[r2SCAN] tetragonal SrMgZn2Ga [I4mm, no. 107]: Drude plasma energy ħΩ_p = 5.42 eV, r.m.s. Fermi speed = 7.35 ×10⁵ m/s, ρ0λ product = 13.1 ×10⁻¹⁶ Ω m², lowest Drude plasma frequency = 5.38 eV, largest principal value of ωp = 5.51 eV, resistivity scaling figure of merit ρλ for the best axis = 12.7 ×10⁻¹⁶ Ω m²
[r2SCAN] tetragonal LaMg9Al2 [I41/amd, no. 141]: Drude plasma energy ħΩ_p = 2.84 eV, r.m.s. Fermi speed = 3.72 ×10⁵ m/s, ρ0λ product = 24.4 ×10⁻¹⁶ Ω m², lowest Drude plasma frequency = 2.71 eV, largest principal value of ωp = 3.09 eV, resistivity scaling figure of merit ρλ for the best axis = 21.2 ×10⁻¹⁶ Ω m²